Computed values

orthorhombic calcium tin oxide (Ca₃Sn₂O₇) in Cmmm was studied in PBEsol, where its hole conductivity effective mass (directional harmonic mean) equals 1.073 m_e. Cd2PbSe2Te in P3m1 (on the lattice of Cd2HgSe2Te) was studied in PBEsol, where its hole conductivity effective mass (directional harmonic mean) equals 0.436 m_e and its median energy of optical transitions equals 3.677 eV. tetragonal yttrium silver selenide (YAgSe₂) in P-42₁m was studied in r2SCAN+D3(BJ), where its hole conductivity effective mass (directional harmonic mean) equals 0.540 m_e. MnGeO4 in C2/m was studied in rVV10, where its hole conductivity effective mass (directional harmonic mean) equals 2.271 m_e, its G_VRH equals 44.31 GPa, its E_Hill equals 111.0 GPa, its maximum local spin moment equals 2.590 Bohr magnetons and its Voigt-Reuss-Hill Poisson ratio ν_VRH equals 0.252. Within r2SCAN+rVV10, monoclinic Ga₃BiSeTe₅ in Cm (remark: doubtful: the gap is so narrow that the bands may be inverted) is found to have a hole conductivity effective mass (directional harmonic mean) of 0.660 m_e. Al4GaSb4As in Imm2 was studied in PBEsol, where its hole conductivity effective mass (directional harmonic mean) equals 0.146 m_e, its G_VRH equals 30.98 GPa, its E_Hill equals 78.55 GPa, its Voigt-Reuss-Hill Poisson ratio ν_VRH equals 0.268 and its empirically estimated Vickers hardness equals 4.678 GPa. Within PBEsol+D3, wurtzite-kesterite Ag₂ZnSiS₄ is found to have a hole conductivity effective mass (directional harmonic mean) of 0.896 m_e. monoclinic C₄H₂N₄S₄ in C2/c (at 4.5 GPa) was studied in r2SCAN+D3(BJ)-ATM (remark: doubtful), where its hole conductivity effective mass (directional harmonic mean) equals 2.254 m_e. monoclinic silver arsenide (AgAs₂) in P2₁/c was studied in LDA, where its hole conductivity effective mass (directional harmonic mean) equals 0.372 m_e. Within HSE06+D3, C7H6N2 in P21 (at 1.5 GPa) (remark: doubtful) is found to have a hole conductivity effective mass (directional harmonic mean) of 4.614 m_e. tetragonal Ba₂GaO₃Br in P4/nmm was studied in r2SCAN+D3(BJ), where its hole conductivity effective mass (directional harmonic mean) equals 1.771 m_e. triclinic C₄H₅N₃O₂ in P1 (at 8 GPa) was studied in EV93, where its hole conductivity effective mass (directional harmonic mean) equals 1.534 m_e. Within PBEsol, monoclinic Ag₂AsPO₆ in C2/m is found to have a hole conductivity effective mass (directional harmonic mean) of 3.021 m_e. monoclinic Na₂Sb₂SeS₃ in C2/m was studied in r2SCAN, where its hole conductivity effective mass (directional harmonic mean) equals 1.023 m_e and its total-energy difference E − E(ordered Pm) equals -1.529 meV/atom. monoclinic C₆H₅PO₃ in P2₁/m (at 1 GPa) was studied in TPSS, where its hole conductivity effective mass (directional harmonic mean) equals 3.067 m_e. monoclinic cesium calcium manganese telluride (Cs₂CaMn₂Te₄) in C2/m (+2.4% biaxial strain in the (010) plane, other dimensions held) was studied in r2SCAN (remark: doubtful), where its hole conductivity effective mass (directional harmonic mean) equals 0.634 m_e. Within LDA, Ba3SrMg2P4 in Cm is found to have a hole conductivity effective mass (directional harmonic mean) of 0.493 m_e. monoclinic strontium calcium lead sulfide (Sr₂CaPbS₄) in P2/m was studied in mBEEF, where its hole conductivity effective mass (directional harmonic mean) equals 0.679 m_e. monoclinic B₆P₅Sb in Cm was studied in mTASK, where its hole conductivity effective mass (directional harmonic mean) equals 0.248 m_e. orthorhombic LiNaTaNbSe₆ in Amm2 (2 + 2 superlattice) was studied in PBEsol, where its hole conductivity effective mass (directional harmonic mean) equals 0.683 m_e. Within vdW-DF-cx, monoclinic ordered Ta₁.₅Nb₀.₅O₅ in Cm (+1.6% biaxial strain in the (001) plane) (remark: doubtful) is found to have a hole conductivity effective mass (directional harmonic mean) of 2.209 m_e. Within r2SCAN, InAl2P3 in C2/m (at 1 GPa) (remark: doubtful) is found to have a hole conductivity effective mass (directional harmonic mean) of 0.364 m_e. Within r2SCAN, orthorhombic ScInSi₂O₇ in Imma is found to have a hole conductivity effective mass (directional harmonic mean) of 1.138 m_e, a G_VRH of 133.9 GPa, an E_Hill of 343.7 GPa, a Voigt-Reuss-Hill Poisson ratio ν_VRH of 0.283, a longitudinal wave speed c_L in a polycrystal of 9.155 km/s and a polycrystalline shear wave velocity of 5.034 km/s. tetragonal LiBaOH in P4/nmm was studied in HLE16 (remark: doubtful), where its hole conductivity effective mass (directional harmonic mean) equals 1.060 m_e. Within r2SCAN, NiLi2Mn2O6 in R3 (remark: doubtful) is found to have a hole conductivity effective mass (directional harmonic mean) of 4.338 m_e. Within PBEsol, wurtzite zinc monoselenide in P6₃mc (-3% uniaxial strain along [11-20]) is found to have a hole conductivity effective mass (directional harmonic mean) of 0.257 m_e, a strain energy per atom of 5.131 meV/atom and an axial stress under uniaxial loading (tensile positive) of -2.474 GPa. When unstrained ZnSe (F-43m) is measured, the hole mass is 0.6 m_e (density-of-states). Within r2SCAN, monoclinic B₆As₅Sb in Cm (+1% biaxial strain in the (001) plane) is found to have a hole conductivity effective mass (directional harmonic mean) of 0.222 m_e, a strain energy per atom of 2.691 meV/atom and a mean in-plane stress σ_∥ (positive = tensile) of 3.000 GPa. Within r2SCAN, rhombohedral lithium gallium manganese oxide (LiGaMn₂O₆) in R3 (spins ferromagnetic) is found to have a hole conductivity effective mass (directional harmonic mean) of 2.903 m_e and a maximum local spin moment of 2.882 Bohr magnetons. tetragonal In₃PAs₂ in I-4m2 was studied in r2SCAN, where its hole conductivity effective mass (directional harmonic mean) equals 0.071 m_e. Within SCAN, Li2SiSe3 in Cmc21 (remark: doubtful) is found to have a hole conductivity effective mass (directional harmonic mean) of 1.120 m_e. tetragonal cesium silver carbide (CsAgC₂) in P4₂/mmc was studied in PBEsol, where its hole conductivity effective mass (directional harmonic mean) equals 1.199 m_e and its median energy of optical transitions equals 6.228 eV. Within r2SCAN+D3(BJ), triclinic C₄H₆N₂Te₄ in P-1 (at 1 GPa) is found to have a hole conductivity effective mass (directional harmonic mean) of 0.601 m_e.